compound & symmetry & functional & result \\
\hline
RuCs$_{3}$Cl$_{6}$ & C2/m, #12 & HSE06 & size of the largest magnetic moment inside any ruthenium atomic sphere 0.77 Bohr magnetons \\
VSe2O6 & P4cc & HSE06 & size of the largest magnetic moment inside any vanadium atomic sphere 0.72 Bohr magnetons; size of the largest magnetic moment inside any oxygen atomic sphere 0.11 Bohr magnetons \\
Mo$_{2}$BiF$_{11}$ & Ibam, #72 & HSE06 & size of the largest magnetic moment inside any molybdenum atomic sphere 1.14 Bohr magnetons \\
Cr$_{3}$Cl$_{5}$F & Cmmm, #65 & HSE06 & size of the largest magnetic moment inside any chromium atomic sphere 3.45 Bohr magnetons \\